{"formula": "Au4Ge", "sg": "P4/nbm", "xc": "r²SCAN", "volume of the conventional unit cell (Z = 2) [Å³]": 186.4, "volume per atom [Å³]": 18.64}
{"formula": "AlCs2H5", "sg": "P4/mmm", "xc": "PBEsol+D3(BJ)", "conventional cell volume [Å³]": 143.8, "number of atoms in the cell": 8, "volume per atom [Å³]": 17.98}
{"formula": "D1a Ni4W", "xc": "r2SCAN+rVV10", "volume of the unit cell [Å³]": 112.5, "number of formula units Z": 2}
{"formula": "Ga3AlAs2Sb2", "sg": "R3m", "xc": "r²SCAN", "cell volume (hexagonal axes) [Å³]": 622.3, "number of atoms in the cell": 24}
{"formula": "NiVO4", "sg": "Imma", "xc": "GGA-PBEsol", "remark": "doubtful", "unit-cell volume [Å³]": 222.6, "number of atoms in the cell": 24, "volume per atom [Å³]": 9.274}
{"formula": "AsO4Pd", "sg": "P2/m", "xc": "r²SCAN", "unit cell volume (6 atoms) [Å³]": 62.76}
{"formula": "HfNb2Ga4", "sg": "Immm", "xc": "HSE06", "unit-cell volume [Å³]": 235.5, "number of formula units Z": 2}
{"formula": "Cd2HgS2Se", "sg": "I-4m2", "xc": "LDA", "unit-cell volume (Z = 2) [Å³]": 301.8}
{"formula": "Th3P4-type Hf3N4", "xc": "r2SCANh", "unit cell volume [Å³]": 300.7, "number of formula units Z": 4}
{"formula": "Cl6Cs2GaLi", "sg": "P4/mmm", "xc": "GGA-PBE", "unit cell volume (10 atoms) [Å³]": 287.2}
{"formula": "N2NbTa", "sg": "P-3m1", "xc": "r²SCAN", "unit cell volume (12 atoms) [Å³]": 129.8}
{"formula": "C4Si2TaV5", "sg": "P-3m1", "xc": "LDA", "unit cell volume [Å³]": 126.7, "number of formula units Z": 1}
{"formula": "RuCuAl2", "sg": "Cmmm", "xc": "PET-MAD-S 1.6 (machine-learned potential)", "volume of the conventional unit cell (Z = 8) [Å³]": 417.1}
{"formula": "AlCl4Ga", "sg": "P21/c", "xc": "r²SCAN", "unit cell volume [Å³]": 656.9, "number of atoms in the cell": 24, "volume per atom [Å³]": 27.37}
{"formula": "SrSiAs2", "sg": "I-42d", "xc": "HSE06+D3", "unit cell volume (16 atoms) [Å³]": 381.6}
{"formula": "AlBaPt4", "sg": "F-43m", "xc": "PET-OMat-S (machine-learned potential)", "cell volume [Å³]": 472.9, "number of formula units Z": 4}
{"formula": "Sc4InN5", "sg": "Immm", "xc": "r²SCAN", "unit-cell volume [Å³]": 232.7, "number of atoms in the cell": 20}
{"formula": "CdHgSSe", "sg": "R3m", "xc": "N12-SX", "conventional cell volume (hexagonal axes) [Å³]": 328.7, "number of formula units Z": 3, "volume per atom [Å³]": 27.40}
{"formula": "hexagonal close-packed Al", "xc": "PET-OMAD-S (machine-learned potential)", "unit cell volume [Å³]": 32.57, "number of atoms in the cell": 2}
{"formula": "GeNi2Sc2", "sg": "Immm", "xc": "r2SCAN+rVV10", "volume of the unit cell (10 atoms) [Å³]": 154.9, "volume per atom [Å³]": 15.49}
{"formula": "BrCu2N2Nb", "sg": "P-6m2", "xc": "LDA", "unit-cell volume [Å³]": 75.02, "number of atoms in the cell": 6, "volume per atom [Å³]": 12.50}
{"formula": "Cu3S4Sb", "sg": "P-43m", "xc": "HSE06", "volume of the unit cell [Å³]": 157.3, "number of atoms in the cell": 8, "volume per atom [Å³]": 19.66}
{"formula": "MgPtSn", "sg": "R-3m", "xc": "r²SCAN", "unit cell volume (hexagonal axes) [Å³]": 376.6, "number of atoms in the cell": 18, "volume per atom [Å³]": 20.92}
{"formula": "InO4P", "sg": "Pmn21", "xc": "r²SCAN", "volume of the unit cell [Å³]": 138.0, "number of formula units Z": 2, "volume per atom [Å³]": 11.50}
{"formula": "LaSc2Ge3", "sg": "Pnma", "xc": "r²SCAN", "unit cell volume (Z = 4) [Å³]": 527.5, "volume per atom [Å³]": 21.98}
{"formula": "O4SiSn", "sg": "I-4", "xc": "LDA", "unit cell volume [Å³]": 206.2, "number of formula units Z": 2, "volume per atom [Å³]": 17.19}
{"formula": "CaGeSe2", "sg": "Pm", "xc": "r2SCAN+rVV10", "unit cell volume (Z = 1) [Å³]": 100.2}
{"formula": "LaSeO3F", "sg": "P21/m", "xc": "HSE06", "unit-cell volume (12 atoms) [Å³]": 235.5}
{"formula": "SnOS", "sg": "P4/nmm", "xc": "PET-OMat-S (machine-learned potential)", "unit cell volume [Å³]": 98.80, "number of formula units Z": 2, "volume per atom [Å³]": 16.47}
{"formula": "AuBaCdGe2", "sg": "I-4m2", "xc": "GGA-PBEsol", "volume of the conventional unit cell (10 atoms) [Å³]": 228.6}
{"formula": "Nb2VZn", "sg": "P4/mmm", "xc": "rVV10", "unit cell volume (Z = 1) [Å³]": 65.72}
{"formula": "SbSiU2", "sg": "C2/m", "xc": "r²SCAN", "unit-cell volume (Z = 4) [Å³]": 426.2}